Simulation summary

Hf2Pt2CuZn (Ibam) by DFT (r2SCAN) → D(EF) 0.41 per eV per atom